With r2SCAN, we obtain for the yttrium palladium germanide Y3Pd4Ge4 (Immm, orthorhombic) a reflectivity at 450 nm of 34 %, a reflectivity at 550 nm of 44 %, a reflectivity at 633 nm of 48 % and a reflectivity at 650 nm of 49 %. Calculations on the barium lanthanum manganese oxide BaLaMnO4 (Pnma, orthorhombic) with r2SCAN+U yield a Néel point of 25 K, a TMF of 48 K, a Weiss constant θ of -64 K, a magnon bandwidth of 6.1 meV, a maximum magnon velocity of 2.9 km s⁻¹ and a minimum spin-wave velocity of 1.4 km s⁻¹.